Calculated properties

Task: estimate the HSE result for Ga2Cu6TiTa3 (space group Cm, monoclinic).
Answer: unit-cell volume (Z = 2) 349.9 Å³ and volume per atom 14.58 Å³

Q: What does GGA-PBEsol give for shandite Sn2Rh3S2?
A: The unit-cell volume (hexagonal axes, Z = 3) is 364.2 Å³.

Task: estimate the PET-OMat-S (machine-learned potential) result for PdCo2Fe (space group Pmmm, orthorhombic).
Answer: unit-cell volume (Z = 1) 49.34 Å³

Q: What does MACE-MPA-0 (machine-learned potential) give for NbVC2 (space group P-6m2, hexagonal)?
A: The unit-cell volume is 42.17 Å³, the number of formula units Z is 1 and the volume per atom is 10.54 Å³.

Task: estimate the r2SCAN+D4 result for Sb2Te (space group C2/c).
Answer: unit-cell volume (Z = 4) 382.4 Å³ and volume per atom 31.87 Å³

Task: estimate the GGA-PBEsol result for UBi2O6 (space group P-3m1).
Answer: unit-cell volume 123.4 Å³ and number of formula units Z 1

Task: estimate the PET-OMat-S (machine-learned potential) result for Al2Pt2RuCoTi2 (space group C222, orthorhombic) (remark: doubtful: it relaxed to a cell whose proportions differ from the given one's by over 8%).
Answer: unit-cell volume (16 atoms) 228.6 Å³

Task: estimate the r²SCAN result for IrTaO5 (space group Cc).
Answer: unit-cell volume 319.8 Å³ and number of atoms in the cell 28

Task: estimate the vdW-DF3-opt2 result for ErAsSe (space group Pnma, orthorhombic).
Answer: unit-cell volume (12 atoms) 257.4 Å³

Q: What does GGA-PBEsol give for Pb2CGe (space group P3m1, trigonal)?
A: The unit-cell volume (8 atoms) is 196.4 Å³.

Task: estimate the r2SCAN+D3(BJ) result for NbTeS (space group P2/m, monoclinic).
Answer: unit-cell volume (6 atoms) 138.5 Å³

Q: What does PET-OMAD-S (machine-learned potential) give for ferroelectric LiNbO3 (space group R3c)?
A: The unit-cell volume (hexagonal axes, Z = 6) is 315.5 Å³ and the volume per atom is 10.52 Å³.

Task: estimate the GGA-PBEsol result for GaRh2CaSi (space group I4mm, tetragonal).
Answer: unit-cell volume 170.6 Å³, number of formula units Z 2 and volume per atom 17.06 Å³

Task: estimate the GGA-PBEsol result for HfCrFeAl (space group F-43m).
Answer: unit-cell volume 224.9 Å³ and number of atoms in the cell 16

Task: estimate the r2SCAN+rVV10 result for lead hydroxide (space group Pna21, orthorhombic).
Answer: unit-cell volume 263.8 Å³, number of atoms in the cell 20 and volume per atom 13.19 Å³

Q: What does r²SCAN give for Tb3Pd3Ga8 (space group Cmcm)?
A: The unit-cell volume is 1022 Å³ and the number of atoms in the cell is 56.

Task: estimate the GGA-PBEsol result for SnHfZn2O6 (space group P21/c, monoclinic).
Answer: unit-cell volume (Z = 2) 222.1 Å³

Task: estimate the PET-OMat-S (machine-learned potential) result for CdHgZn3S5 (space group R3m).
Answer: unit-cell volume (hexagonal axes) 679.0 Å³ and number of formula units Z 3

Q: What does r²SCAN give for Ba2Ca(BO3)2 (space group C2/m)?
A: The unit-cell volume is 305.6 Å³, the number of formula units Z is 2 and the volume per atom is 13.89 Å³.

Task: estimate the r2SCAN+rVV10 result for HfCl2F2 (space group I4/mmm, tetragonal).
Answer: unit-cell volume 237.9 Å³ and number of formula units Z 2

Task: estimate the GGA-PBEsol result for GaRu2Y3 (space group P4/mmm, tetragonal).
Answer: unit-cell volume (6 atoms) 120.1 Å³

Task: estimate the PET-MAD-S 1.6 (machine-learned potential) result for Au3CuLa2Sb4 (space group P-4m2, tetragonal).
Answer: unit-cell volume 243.4 Å³ and number of formula units Z 1

Q: What does HSE give for TaTi5Sb2 (space group P-4m2, tetragonal)?
A: The unit-cell volume is 140.4 Å³ and the number of atoms in the cell is 8.

Task: estimate the r²SCAN result for Al3In2Ba3 (space group P63/mmc, hexagonal).
Answer: unit-cell volume 494.9 Å³ and number of atoms in the cell 16

Q: What does r²SCAN give for Al3CuAs2Te2 (space group P-4m2, tetragonal)?
A: The unit-cell volume (8 atoms) is 200.2 Å³.

Task: estimate the HSE06+D3(BJ) result for ordered Hf0.5Ti0.5Te3 (space group Pm, monoclinic).
Answer: unit-cell volume (8 atoms) 206.2 Å³ and volume per atom 25.77 Å³

Q: What does GGA-PBEsol give for CuPdTiY (space group F-43m, cubic)?
A: The unit-cell volume (16 atoms) is 282.2 Å³ and the volume per atom is 17.63 Å³.

Q: What does HSE give for strontium zirconium selenide (space group Pnma, orthorhombic)?
A: The unit-cell volume (Z = 4) is 521.6 Å³.

Task: estimate the CHGNet 0.3.0 (machine-learned potential) result for K2NiF4-type distrontium ruthenate.
Answer: unit-cell volume (14 atoms) 196.9 Å³ and volume per atom 14.07 Å³

Q: What does r2SCAN+rVV10 give for bismuth (space group Cmcm, orthorhombic)?
A: The unit-cell volume is 269.3 Å³ and the number of atoms in the cell is 8.

Q: What does GGA-PBE give for Pt3Rh2Fe2Ti (space group Ibam, orthorhombic)?
A: The unit-cell volume (Z = 4) is 461.8 Å³.

Q: What does r2SCAN+rVV10 give for indium antimonide-I?
A: The unit-cell volume is 278.2 Å³ and the number of atoms in the cell is 8.